r2SCAN run on RhSiTe (Pbca) finished: unit-cell volume = 457.2 Å³, number of atoms in the cell = 24
HSEsol run on orpiment (As2S3) (P2_1/c) finished: unit-cell volume (20 atoms) = 472.0 Å³